| Crystal | Symmetry | Case | Theory | Median lifetime (heat carriers along the best direction) [ps] |
|---|---|---|---|---|
| RbLi₂Ga₂B₃O₉ | #13 | at 300 K | DFT-r2SCAN | 5.8 |